r²SCAN run on ScHf4N5 (R-3m), (0001) surface, ending in Sc over N finished: work function = 4.33 eV
r²SCAN run on calcium indium aluminum sulfide (Ca2InAlS5) (#36) finished: static dielectric constant = 16.1
N12 run on rubidium vanadium bromide (RbVBr6) (#12), lattice parameters set to CsVBr6 values finished: calculated smallest direct gap = 0.409 eV
M06-SX run on cesium rhodium oxide (Cs4RhO4) (#12) finished: calculated band gap = 2.91 eV